Calculated properties

According to r2SCAN+rVV10, LaYAg2Bi4 in P4mm has an avg. Im ε_inter for λ from 800 to 2500 nm of 18. According to r2SCAN meta-GGA, Cu2RuO5 in P4mm, no. 99 has an antiferromagnetic-to-paramagnetic transition temperature of 200 K, a mean-field ordering temperature of 410 K and a Θ_CW of -318 K. According to r2SCAN meta-GGA, BaMnS3 in Pnma, no. 62 has a barium electric field gradient (V_zz) of 8.13 ×10²¹ V/m², an EFG asymmetry parameter η at the Ba site of 0.15, an unsigned quadrupole coupling constant (QCC) of Ba of 46.4 MHz, a maximum barium nuclear quadrupole resonance (NQR) frequency of 23.3 MHz, a manganese electric field gradient (V_zz) of -1.05 ×10²¹ V/m² and an EFG asymmetry parameter η at the Mn site of 0.17. At the DFT (PBEsol) level, La6BiAsO12 in R-3, no. 148 shows an average electron effective mass of 1.76 m_e. At the LAK level, Ge4Se5O3 in P1, no. 1 (remark: doubtful: it includes the strain energy of another functional's geometry) shows an enthalpy of mixing ΔH_mix from the P41212 end members GeO2 and GeSe2 of 74.46 meV per atom. At the r2SCAN + spin-orbit coupling level, C10H20I8S4 in P-1 shows a valence-band spin splitting of 0.00 meV, a valence-band linear Rashba/Dresselhaus spin-splitting coefficient of 0.00 eV Å, a conduction-band spin splitting of 0.00 meV and a CB spin-splitting coefficient α of 0.00 eV Å. At the r2SCAN meta-GGA level, YMgZn2Ga2 in P-3m1, no. 164 shows an electronic DOS at the Fermi energy of 0.27 per eV per atom. At the r2SCAN+U+rVV10 level, AuTiF6 in P-1, no. 2 shows a theoretical E_g of 1.47 eV.